Calculations on AgGaTe2 (I-42d) with DFT (LDA) yield a unit cell volume (16 atoms) of 466.7 Å³.
Calculations on Bi₃Mg₄Rb (P4/mmm) with DFT-r2SCAN yield a cell volume V (8 atoms) of 262.7 Å³.
Calculations on HfInLiS₆Zr (C2/c) with r2SCAN+rVV10 yield a cell volume V (Z = 8) of 1770 Å³.
Calculations on HfSe₄Zr (P3̄m1) with PET-OMAD-S+D3(BJ) (machine-learned potential) yield a cell volume of 135.3 Å³, a number of formula units Z of 1 and a volume per atom of 22.55 Å³.
Calculations on GeS₄Sn (I4₁/a) with r2SCAN+D3(BJ) yield a volume of the unit cell of 578.8 Å³, a number of formula units Z of 4 and a volume per atom of 24.12 Å³.
With SevenNet-l3i5 (machine-learned potential), we obtain for Si₂Sn (Imma) a cell volume V (12 atoms) of 296.4 Å³.
Calculations on Al₃As₂Sb (P3m1) with DFT-PBEsol (remark: doubtful) yield a conventional cell volume (6 atoms) of 149.9 Å³.
With DFT-r2SCAN, we obtain for CN₂Ta₆ (C2/m) a unit cell volume of 243.8 Å³ and a number of atoms in the cell of 18.
With DFT-r2SCAN, we obtain for AlMgRhZr (F4̄3m) a unit cell volume of 265.6 Å³ and a number of atoms in the cell of 16.
With r2SCAN+rVV10, we obtain for C15H12FN3O (P21) a volume of the conventional unit cell (Z = 2) of 599.0 Å³ and a volume per atom of 9.360 Å³.
Calculations on 1T-SiTe₂ (P3̄m1) with rVV10 yield a cell volume V (Z = 1) of 85.97 Å³.
With DFT-PBEsol, we obtain for AlAs₅Ga₂In₂ (R3m) a volume of the unit cell (hexagonal axes) of 747.9 Å³, a number of formula units Z of 3 and a volume per atom of 24.93 Å³.